First-principles data

Crystal, Space group, Case, Theory, Remark, Result
MnCa3O4, Pmmm, -, r2SCAN+U, -, distance between the nearest manganese and oxygen atoms 2.29 Å; distance between the nearest calcium and oxygen atoms 2.32 Å
NdNaTe2, R-3m, -, DFT-HSE06, 4f levels left out, theoretical electronic band gap 1.7 eV
TlPbGeTe3, P21/m, -, r2SCAN+rVV10, -, theoretical E_gap with SO coupling 0.00 eV
Sc2SeS2, Fddd, -, r2SCAN+rVV10, -, density 3.52 g/cc; decomposition energy ΔEd (compound minus competing phases) 1 meV per atom; cohesive energy 5.59 eV per atom
AlHf2, P6_3/mmc, -, DFT-HSE06, -, density of electronic states g(E) within roughly 0.2 eV on either side of the Fermi level 0.633 states/eV per atom
Rb2Cd(SeO3)2, R-3m, "O vacancy, in the growth that favours it most", r2SCAN with HSE06 band edges, -, formation energy at the VBM for charge state +2 -1.75 eV; formation energy at the VBM for charge state +1 -0.85 eV; formation energy at the VBM for charge state 0 1.43 eV; formation energy at the VBM for charge state -1 6.09 eV; formation energy at the VBM for charge state -2 10.78 eV
ZnIrCoTa, F-43m, -, r2SCAN+SOC, -, magnetocrystalline anisotropy constant -3.70 MJ/m³; magnetocrystalline energy -1.3 meV per magnetic atom
GaAgSc, Imm2, -, DFT-r2SCAN, -, rigidity modulus 50.0 GPa; elastic modulus 127 GPa; Poisson's ratio σ 0.27; density 6.66 g/cc; incompressibility K 91.6 GPa; universal anisotropic index 0.13
Nb3Au, Pm-3n, "Zr substituting for Au, 25% Zr", DFT-PBEsol, -, density of electronic states g(E) within roughly 0.4 eV on either side of the Fermi level 1.068 states/eV per atom
ZnHgS2, Pna2_1, +2% biaxial strain in the (001) plane, DFT-r2SCAN, -, ΔE vs. the undeformed cell 6.669 meV per atom; ⟨σ∥⟩ (tension positive) 2.333 GPa
IrLa4, I4_1/amd, 193Ir nuclear gamma resonance (NGR) spectrum, DFT-r2SCAN, -, chemical isomer shift of Ir relative to iridium metal 3.12 mm/s
CoYAsH, P4/nmm, -, DFT-r2SCAN, -, distance between the nearest yttrium and hydrogen atoms 2.31 Å; distance between the nearest cobalt and arsenic atoms 2.33 Å
Ta2Sr6O11, P1, -, DFT-r2SCAN, -, theoretical electronic band gap Eg in the nonpolar reference state 4.36 eV
NbPt14Zn, P4/mmm, -, DFT-r2SCAN, -, Nb 4d partial density of states at the Fermi level per eV per Nb atom 0.52; Pt 5d partial density of states at the Fermi level per eV per Pt atom 1.06; Zn 3d partial density of states at the Fermi level per eV per Zn atom 0.015
NiCu4Si2S7, P1, "(-111) face, outermost layer Si, subsurface S, from the bulk band edges", DFT-r2SCAN, -, conduction band minimum below the vacuum level 4.4 eV
ReSe2Cl12, Fdd2, -, r2SCAN+rVV10, -, magnetization M 0.0 μB per atom
NbNa2Br6, R-3, -, DFT-HSE06, -, theoretical electronic band gap 1.4 eV
CaRbCl3, P4/mbm, "(101) face, 8.7 Å film", DFT-r2SCAN, -, conduction band minimum below the vacuum level 1.9 eV
Ag4Sc3Si4, Immm, -, DFT-r2SCAN, -, occupation n_3d per Sc atom 1.9; centroid of the occupied Sc 3d PDOS (EF = 0) -2.06 eV; occupation n_4d per Ag atom 9.7; centroid of the occupied Ag 4d PDOS (EF = 0) -5.94 eV; occupation n_3p per Si atom 3.4; centroid of the occupied Si 3p PDOS (EF = 0) -3.29 eV
SnRhCuSe4, Imma, -, DFT-r2SCAN, -, atomic volume 22 Å³/atom
BiRh6Mg5, Cmmm, "(010) face, 13.2 Å film", DFT-PBEsol, -, work function φ 4.3 eV
Ga3Ni20B6, Fm-3m, single silicon impurity atom, DFT-r2SCAN, it replaces Ga, enthalpy of dissolution per solute atom at saturation 0.20 eV; solute misfit volume -1.8 Å³ per solute atom
AlZnPSe, R3m, "O_P defect, in the growth that favours it most", r2SCAN with HSE06 band edges, -, formation energy at the VBM for charge state +1 1.12 eV; formation energy at the VBM for charge state -1 4.71 eV
Ga2Mg3Sr, Immm, -, DFT-r2SCAN, -, imaginary part of the interband dielectric function at 3 eV 13; imaginary part of the interband dielectric function at 5 eV 3.1
Al4Pt3RhCa2, P-4m2, -, DFT-r2SCAN, -, 450 nm reflectance 57 %; 550 nm reflectance 60 %; 633 nm reflectance 66 %; 650 nm reflectance 66 %
EuSe2, I4/mcm, -, PBE0, -, theoretical minimum direct energy gap 2.40 eV
HgCa2P2, I4/mmm, -, DFT-r2SCAN, without LO-TO splitting, highest optical phonon frequency at Γ 357 cm-1
Si7C, I-42m, at 10 GPa, DFT-PBEsol, -, lowest zone-center optical phonon frequency (negative if imaginary) 126.4 cm-1; average κL at room temperature 65.09 W/(m·K); phonon thermal conductivity κph in the plane normal to c at room temperature 70.20 W/(m·K); lattice thermal conductivity κL along c at room temperature 54.86 W/(m·K); average lattice thermal conductivity of the isotopically pure crystal at room temperature 67.60 W/(m·K)
SmKTe2, R-3m, hole-type charge carriers, r2SCAN+SOC, -, "S (300 K, doping 1e+18 cm⁻³) 394 μV/K; S (300 K, doping 1e+19 cm⁻³) 206 μV/K; S (300 K, doping 1e+20 cm⁻³) 75 μV/K; S (300 K, doping 1e+21 cm⁻³) 25 μV/K"
Cu2Ag3Zr3, P-62m, -, DFT-PBEsol, -, lowest zone-center optical phonon frequency (negative if imaginary) 89.17 cm-1
P6_3/mmc Re(0001)/Pnma YScO3(110) interface, -, -, r2SCAN+rVV10, this method failed a lab check: work of separation, separation work 1.56 J/m^2
Al5Cu2Ni2Rh, P4mm, -, DFT-PBEsol, -, bulk modulus 162 GPa